Simulation summary

Crystal  Symmetry  Functional  Result
Li2VO3  C2/m  r2SCAN+U  unit cell volume 204.7 Å³; number of formula units Z 4
Tl3Sn2Bi4  Cccm, orthorhombic  r2SCAN+rVV10  unit cell volume (Z = 4) 1089 Å³; volume per atom 30.24 Å³